First-principles data

Q: What does DFT (r2SCAN) give for Ca2NI (P63/mmc)?
A: The energy above hull is 0.0 meV/atom, the cohesive energy is 3.93 eV/atom, the density is 4.03 g/cm³ and the formation energy with spin-orbit coupling is -1.372 eV/atom.

Q: What does DFT (r2SCAN) give for the calcium indium germanide Ca3In2Ge4 (C2/m, no. 12)?
A: The electrons per atom (filled shells, In 5s) is 1.1, the band centre from the Fermi level (filled shells, In 5s) is -6.33 eV, the electrons per atom (filled shells, In 5p) is 2.1, the band centre from the Fermi level (filled shells, In 5p) is -4.18 eV, the electrons per atom (filled shells, Ge 4s) is 1.5 and the band centre from the Fermi level (filled shells, Ge 4s) is -8.50 eV.

Task: estimate the DFT-PBEsol result for Ba2ZrPdO6 (Fm-3m) (remark: doubtful).
Answer: mean electronic relative permittivity 6.943 and long-wavelength refractive index (mean over directions) 2.635

Q: What does DD-RSH-CAM give for F on Se's site in Zn2SeS (P3m1)?
A: The transition level above valence band (+1/-1) is 2.59 eV and the transition level below conduction band (+1/-1) is 0.69 eV.

Task: estimate the DFT (r2SCAN) result for Ge_Si at the Al(001)/Si(001) interface (1.69×10¹⁴/cm²) (remark: an idealized interface; this method failed its lab check).
Answer: electron barrier 0.62 eV and hole barrier 0.16 eV

Task: estimate the r2SCAN shifted to the HSE06 gap + SOC result for the calcium bismuth phosphide Ca3BiP (C2/c, no. 15).
Answer: calculated onset above band gap 0.19 eV, onset of direct absorption at 10 per μm 1.89 eV, direct absorption at 589 nm 18 per μm and efficiency of an ideal solar cell 0.5 μm thick by direct absorption 29.4 %

Q: What does r2SCAN+rVV10 give for ordered Cs1.5Na0.5MoS4 (P-3m1, no. 164)?
A: The mean electron effective mass is 2.00 m_e.

Q: What does r2SCAN+U give for antipovite (Cu5O2(PO4)2)?
A: The density is 4.76 g/cm³ and the energy above competing phases is 10 meV/atom.